When SiGeS2Se2 (P-3m1) is calculated with vdW-DF2 (remark: without LO-TO splitting), the highest zone-center phonon frequency is 471 cm⁻¹.
When K2HgSiSe4 (I-42m) is calculated with hybrid DFT (HSE06) (remark: without LO-TO splitting), the highest zone-center phonon frequency is 411 cm⁻¹.
We ran SevenNet-0 (machine-learned potential) on Mg3S2Se (R3m) (remark: without LO-TO splitting) and found that its highest zone-center phonon frequency is 336 cm⁻¹.
We ran DFT (PBEsol) on β-ZrSi (Cmcm) (remark: without LO-TO splitting) and found that its highest zone-center phonon frequency is 406 cm⁻¹.
When WO3 (P-421m) (-0.75% isotropic strain within the (001) plane) is calculated with B3LYP (remark: without LO-TO splitting), the highest zone-center phonon frequency is 1066 cm⁻¹.
We ran DFT (r2SCAN) on ordered ZnSe0.75S0.25 (R3m) (remark: without LO-TO splitting) and found that its highest zone-center phonon frequency is 315 cm⁻¹.
When Ta2TiCo9 (P-3m1) (-1.5% biaxial strain in the (0001) plane) is calculated with DFT (PBEsol) (remark: without LO-TO splitting), the highest zone-center phonon frequency is 316 cm⁻¹.
We ran SevenNet-l3i5 (machine-learned potential) on HfNbInC (P-3m1) (remark: without LO-TO splitting) and found that its highest zone-center phonon frequency is 542 cm⁻¹.
We ran DFT (r2SCAN) on half-Heusler GdPtSb (remark: without LO-TO splitting) and found that its highest zone-center phonon frequency is 151 cm⁻¹.
When Pb2CdSe2Te (P-3m1) is calculated with DFT (r2SCAN) (remark: without LO-TO splitting), the highest zone-center phonon frequency is 149 cm⁻¹.
We ran PET-MAD-S 1.6 (machine-learned potential) on IrGa2 (P-62m) (remark: without LO-TO splitting) and found that its highest zone-center phonon frequency is 261 cm⁻¹.
We ran DFT (r2SCAN) on Mg3ZnSi2O8 (Cm) (+1% uniaxial strain along [001]) (remark: without LO-TO splitting) and found that its highest zone-center phonon frequency is 867 cm⁻¹.